Simulation summary

Task: estimate the r2SCAN result for LaCuO2 [P63/mmc, No. 194].
Answer: field gradient Vzz (La) 24.4 ×10²¹ V/m², field gradient's asymmetry (La) 0.00, quadrupole coupling size (La) 121 MHz, highest NQR line (La) 26.0 MHz, field gradient Vzz (Cu) -9.58 ×10²¹ V/m² and field gradient's asymmetry (Cu) 0.00